First-principles data

* Co12Rh3Pt in R3m: r²SCAN conventional cell volume (hexagonal axes, Z = 3) 568.3 Å³
* SnSi2Ge3 in Cm: PET-OMAD-S (machine-learned potential) unit cell volume (Z = 2) 281.1 Å³
* Y2Ge in R-3m: PBEsol cell volume (hexagonal axes) 261.7 Å³, number of formula units Z 3
* Ti2NbO5 in C2: r2SCAN+U unit cell volume (Z = 12) 1047 Å³
* Co2CdGe2 in C2/m: PET-OMat-S (machine-learned potential) volume of the conventional unit cell 153.6 Å³, number of atoms in the cell 10, volume per atom 15.36 Å³
* CsRbHBr in R3m: r2SCAN+D3(BJ)-ATM unit cell volume (hexagonal axes) 439.4 Å³, number of atoms in the cell 12, volume per atom 36.62 Å³
* ZrWAlC in P-3m1: MACE-MPA-0 (machine-learned potential) volume of the unit cell (8 atoms) 120.5 Å³
* K3Na2TlBr6 in C2/m: r2SCAN+rVV10 volume of the unit cell 770.4 Å³, number of atoms in the cell 24
* ordered Ga0.5Al0.5As in Pmc2_1: PET-OMAD-S (machine-learned potential) cell volume (8 atoms) 182.7 Å³
* PbSiN2 in I-42d: r²SCAN unit cell volume 217.3 Å³, number of atoms in the cell 16
* Hg4SSe3 in Cm: LDA volume of the unit cell 434.6 Å³, number of atoms in the cell 16, volume per atom 27.16 Å³
* Zn3Si2GeP6 in C2: MACE-MPA-0 (machine-learned potential) volume of the unit cell (Z = 2) 478.6 Å³, volume per atom 19.94 Å³